HfGe₄O₁₀ (Pnnm, No. 58)
functional: r2SCAN meta-GGA
hydrogenic donor ionization energy E_D: 24.1 meV
donor Bohr radius: 18.3 Å
static dielectric constant for point-charge screening: 16.2